DFT results

r²SCAN shifted to the HSE06 gap gives LiN3 (C2/m) a calculated onset above band gap of 0.50 eV, an onset of direct absorption at 10 per μm of 5.88 eV, a direct absorption at 589 nm of 0.00 per μm and an efficiency of an ideal solar cell 0.5 μm thick by direct absorption of 0.0 %.
SOGGA gives CdHgSn$_{2}$S$_{4}$ (I$\bar{4}$2m) (remark: doubtful: it includes the strain energy of another functional's geometry) a formation energy of -0.19 eV per atom.